Calculated properties

compound; symmetry; system; method; result
HfMnZnS4(101) slab; #74; top layer half a layer of Mn, then Zn; DFT (r2SCAN); out-of-plane displacement of outer manganese atoms (positive away from the slab centre) -0.53 Å
AgPd2Ti; #123; -; DFT (r2SCAN); "reflectance trough wavelength 480 nm; dip reflectivity R_dip 48 %"
ZnSr2Si2O7; #113; -; DFT (r2SCAN); "convex hull distance ΔE_hull 0.0 meV per atom; cohesive energy E_c 5.88 eV atom⁻¹; mass per unit volume 4.10 g/cc"
Mn2O3F; C2; -; r²SCAN+U; electronic density of states at the Fermi level N(E_F) 0.17 per eV per atom
CdCu2SiTe2S2; #5; p-type conduction; HSE06 + spin-orbit coupling; "peak τ-scaled power factor σS²/τ at 300 K 17 ×10¹⁰ W/(m K² s); peak τ-scaled power factor σS²/τ at 600 K 40 ×10¹⁰ W/(m K² s); peak τ-scaled power factor σS²/τ at 900 K 58 ×10¹⁰ W/(m K² s)"
NaClO2·3H2O; #2; -; r²SCAN+rVV10; bulk modulus B 18 GPa
Cs2PdSb2; Cmcm; -; r²SCAN+rVV10; "electric field gradient (EFG) V_zz at antimony nuclei 22.5 ×10²¹ V/m²; Sb-site field-gradient asymmetry parameter 0.08; magnitude of e²qQ/h at the Sb site 296 MHz; highest pure quadrupole resonance frequency of antimony 88.7 MHz"
FeMo5V6; #71; -; DFT (r2SCAN); a* − b* -4.3